At the HSE06 level, Rb2MnSn3O8 [R3m] shows a Young's modulus in HSE06 of 62 GPa, a shear modulus of 23 GPa, a bulk modulus of 68 GPa and a longitudinal sound speed of 4.484 km/s.